DFT results

At the r²SCAN+rVV10 level, InSbS3 (space group R3m) shows a volume of the unit cell (hexagonal axes, 15 atoms) of 350.1 Å³.
At the optB88-vdW level, Cs3Nb2AsSe11 (space group Cc) shows a volume of the unit cell of 2149 Å³ and a number of atoms in the cell of 68.
According to LDA, InGaN2 (space group R-3m) has a volume of the unit cell (hexagonal axes, 12 atoms) of 127.8 Å³.
According to PET-MAD-S 1.6 (machine-learned potential), KRbAg2Se2 (space group P4mm) has a volume of the unit cell of 164.1 Å³ and a number of formula units Z of 1.